First-principles data

NdPt2 [Fd-3m, No. 227] by MS-B86bl (remark: other calculations of this phase find no net moment) → total spin moment per formula unit 3.37 μB
Hf2Co3Ni4 [C2/m, No. 12] by r2SCAN (remark: other calculations of this phase find no net moment) → total spin moment per formula unit 4.38 μB
zinc-blende GaAs by HSE06+D3 → total spin moment 0.00 μB/formula unit
Sr2Bi4Ti5O18 [P1, No. 1] by r2SCAN+rVV10 → net moment per formula unit 0.00 μB
SrCaLaBiO6 [Pc, No. 7] by r2SCAN → magnetic moment per formula unit 0.00 μB
VBr4 [Cmc2_1, No. 36] by r2SCAN+U+rVV10 (remark: the magnetic order is undecided) → magnetic moment 1.0 μB/formula unit
CsAgBr2 [P4/nmm, No. 129] by r2SCAN+rVV10 → total magnetic moment 0.00 μB per formula unit
RbMn3AlO8 [R-3m, No. 166] by r2SCAN+rVV10 (remark: the magnetic order is undecided) → total spin moment 9.00 μB/formula unit